[rigid-ion Morse (force field)] Ba2TiSnO6 (Pmm2) (remark: doubtful): conventional cell volume (10 atoms) = 134.4 Å³, volume per atom = 13.44 Å³
[PET-OMAD-S (machine-learned potential)] Cd2BeS2Se (#44): conventional cell volume (12 atoms) = 261.4 Å³
[GGA-PBE] VCr2N3 (#187): conventional cell volume (Z = 1) = 49.83 Å³
[LDA] Ba2ZrTiO6 (P4mm): conventional cell volume = 134.1 Å³, number of formula units Z = 1
[r²SCAN+rVV10] PbMgCdO4 (#91): conventional cell volume = 371.6 Å³, number of atoms in the cell = 28, volume per atom = 13.27 Å³
[r²SCAN+SOC] HfZr2CN2 (I4mm): conventional cell volume (Z = 2) = 146.8 Å³
[GGA-PBEsol] B2 RuAl (Pm-3m): conventional cell volume (2 atoms) = 26.33 Å³
[PBE+D3(BJ)] In2AsP (#115): conventional cell volume = 107.5 Å³, number of formula units Z = 1
[r²SCAN+rVV10] TaMoTe4 (Pmma): conventional cell volume (12 atoms) = 315.0 Å³
[HISS] KYS2 (#164): conventional cell volume (Z = 1) = 104.5 Å³
[LDA] α-GeSe (#62): conventional cell volume = 173.1 Å³, number of atoms in the cell = 8
[GGA-PBEsol] TiNi5 (#65): conventional cell volume = 131.6 Å³, number of atoms in the cell = 12